tetragonal Ti$_5$In$_4$ in I4/mmm; r²SCAN; magnetic moment 0.00 μB per formula unit
monoclinic NbMoS$_3$Se in Cm; rVV10; total magnetic moment 0.24 μB per formula unit
tetragonal CrFe$_2$Ru in P4mm; DFT-LDA (remark: not the ground state); magnetic moment per formula unit 4.52 μB
trigonal Eu$_2$H$_3$Cl in P-3m1; PBEsol+U; total magnetic moment 14.00 μB per formula unit